Calculated properties

Zr2V3Al [R-3m]; r2SCAN; Zr-4d N(E<sub>F</sub>) per eV per Zr atom: 1.04; V-3d N(E<sub>F</sub>) per eV per V atom: 0.93; Al-3p N(E<sub>F</sub>) per eV per Al atom: 0.19
Pt<sub>4</sub>AuCu [P4/mmm, no. 123]; EAM (force field); mean atomic volume: 14.7 Å^3/atom